First-principles data

- monoclinic MoP2 (space group #12): SCAN (remark: doubtful: it includes the strain energy of another functional's geometry) formation energy -0.50 eV per atom
- Pm-3m HoMg(110) on P6/mmm ScB2(10-11): r²SCAN+rVV10 work of separation 2.50 J/m², shortest distance across 2.40 Å, contact potential -0.16 eV